Q: What does r²SCAN give for La₂Sc₂SnGeO (space group C2/m)?
A: The unit cell volume (Z = 4) is 649.6 Å³.

Task: estimate the SevenNet-l3i5 (machine-learned potential) result for K3H2F (space group Immm).
Answer: unit cell volume (Z = 2) 260.3 Å³